First-principles data

When free carriers (electrons) in trigonal InSiS3 (space group P-31m) is calculated with HSE06+SOC, the thermopower S with 1e+18 carriers/cm³ at 300 K is -304 μV/K, the thermopower S with 1e+19 carriers/cm³ at 300 K is -128 μV/K and the thermopower S with 1e+20 carriers/cm³ at 300 K is -36 μV/K. When orthorhombic InMg2AgS4 (space group Cmmm) is calculated with HSE, the magnetization M is 0.00 μ_B/atom.